β-beryllium monoxide was studied in DFT-PBE, where its volume of the conventional unit cell (8 atoms) equals 58.21 Å³.

Rb4LiAg3F12 (Im-3m) was studied in DFT-r2SCAN, where its volume of the conventional unit cell equals 632.8 Å³, its number of atoms in the cell equals 40 and its volume per atom equals 15.82 Å³.

Ge3Ga2Se3Te3 (R3m) was studied in rev-vdW-DF2, where its volume of the conventional unit cell (hexagonal axes) equals 822.9 Å³ and its number of atoms in the cell equals 33.

Within DFT-PBEsol, SiSn (Cm) is found to have a volume of the conventional unit cell of 319.0 Å³ and a number of formula units Z of 6.

LiB$_{6}$C (Amm2) was studied in DFT-PBE, where its volume of the conventional unit cell (32 atoms) equals 239.0 Å³.

Fe4AlSn (F-43m) was studied in DFT-r2SCAN, where its volume of the conventional unit cell equals 340.3 Å³ and its number of atoms in the cell equals 24.

Within DFT-r2SCAN, Pb$_{2}$CdOsO$_{6}$ (P2$_{1}$/c) is found to have a volume of the conventional unit cell of 273.8 Å³, a number of atoms in the cell of 20 and a volume per atom of 13.69 Å³.

Within DFT-r2SCAN, CoGaGe$_{2}$ (P$\bar{3}$m1) is found to have a volume of the conventional unit cell (Z = 18) of 1203 Å³.

Within DFT-PBEsol, Ga$_{3}$P$_{2}$As (Cc) is found to have a volume of the conventional unit cell (Z = 4) of 501.4 Å³ and a volume per atom of 20.89 Å³.

Within DFT-r2SCAN, ZrTa3W8 (P3m1) is found to have a volume of the conventional unit cell of 211.5 Å³ and a number of atoms in the cell of 12.

Within MACE-MPA-0 (machine-learned potential), CaCrO$_{4}$ (calcium chromate(VI)) (I4$_{1}$/amd) is found to have a volume of the conventional unit cell (Z = 4) of 346.1 Å³ and a volume per atom of 14.42 Å³.

Within MACE-MPA-0 (machine-learned potential), V$_{3}$Mn$_{2}$Fe (P4/mmm) is found to have a volume of the conventional unit cell of 71.10 Å³, a number of formula units Z of 1 and a volume per atom of 11.85 Å³.

Within DFT-PBEsol, SrAuSn (P6$_{3}$/mmc) (remark: doubtful: it relaxed to a cell whose proportions differ from the given one's by over 8%) is found to have a volume of the conventional unit cell (6 atoms) of 158.2 Å³ and a volume per atom of 26.36 Å³.

PbB2ZrS3O3 (P1) was studied in DFT-PBEsol, where its volume of the conventional unit cell equals 168.0 Å³ and its number of atoms in the cell equals 10.

Within MS-B86bl, L21 MnFe$_{2}$Ga (remark: not the ground state; doubtful) is found to have a volume of the conventional unit cell of 187.4 Å³ and a number of formula units Z of 4.

KIrTe$_{2}$ (R$\bar{3}$m) was studied in DFT-PBE, where its volume of the conventional unit cell (hexagonal axes, 12 atoms) equals 346.1 Å³.

YRhAu$_{2}$ (I4/mmm) was studied in PET-OMat-S (machine-learned potential), where its volume of the conventional unit cell equals 148.2 Å³ and its number of formula units Z equals 2.

Sr$_{2}$TiFeO$_{6}$ (Fm$\bar{3}$m) was studied in AM05 (remark: doubtful), where its volume of the conventional unit cell equals 445.7 Å³ and its number of atoms in the cell equals 40.

Within DFT-r2SCAN, Pd$_{3}$AsSe$_{5}$ (P31m) is found to have a volume of the conventional unit cell (Z = 1) of 179.6 Å³.

Within DFT-r2SCAN, Ge3Si11 (R3m) is found to have a volume of the conventional unit cell (hexagonal axes, Z = 3) of 867.1 Å³.

Within DFT-r2SCAN, Mg$_{2}$HfIn$_{3}$ (Cmmm) is found to have a volume of the conventional unit cell of 257.8 Å³, a number of formula units Z of 2 and a volume per atom of 21.48 Å³.

Within DFT-PBEsol, Mg$_{6}$AlSn (Amm2) is found to have a volume of the conventional unit cell (16 atoms) of 345.9 Å³.

Within MACE-MPA-0 (machine-learned potential), Pt$_{2}$CuIn (P4/mmm) is found to have a volume of the conventional unit cell (Z = 1) of 63.43 Å³ and a volume per atom of 15.86 Å³.

Within DFT-r2SCAN, Li2MnSbSe4 (P2/m) is found to have a volume of the conventional unit cell of 168.6 Å³, a number of formula units Z of 1 and a volume per atom of 21.08 Å³.